Calculations on Cs2GeBr2Cl4 in I4/mmm with r2SCAN+rVV10 yield a ΔHf of -1.59 eV per atom.
Calculations on Sr2Ta2O7 (strontium pyrotantalate) in Cmcm, orthorhombic with r²SCAN yield a ΔHf of -3.33 eV per atom.
With r²SCAN, we obtain for ordered SrHf0.75Ti0.25O3 in P-1, triclinic a ΔHf of -3.59 eV per atom.
Calculations on CaSi3Ge in Fmm2, orthorhombic with PET-OMat-S (machine-learned potential) yield a ΔHf of -0.05 eV per atom.
Calculations on DyCrB4 in Pbam, orthorhombic with r²SCAN yield a ΔHf of -0.72 eV per atom.
With HSE06+D3(BJ), we obtain for C10H12As2O4 in P-1, triclinic a ΔHf of -0.22 eV per atom.
Calculations on Cs6H3Br2Cl in C2/m, monoclinic with r2SCAN+rVV10 yield a ΔHf of -1.19 eV per atom.
With LDA, we obtain for CaMgN12 in F222 (remark: doubtful: it includes the strain energy of another functional's geometry) a ΔHf of -0.33 eV per atom.
With r²SCAN, we obtain for Fe7Al12 in P-1 a ΔHf of -0.23 eV per atom.
With B3LYP, we obtain for B4C (tetraboron carbide) in Cm, monoclinic a ΔHf of -0.14 eV per atom. As measured, B4C (R-3m) has a formation enthalpy of -71 kJ/mol, or -0.147 eV/atom (298 K).
With r²SCAN, we obtain for CoNb2S4 in Pnnm, orthorhombic a ΔHf of -1.15 eV per atom.
Calculations on Y12Ru6Sn in Im-3, cubic with r²SCAN yield a ΔHf of -0.34 eV per atom.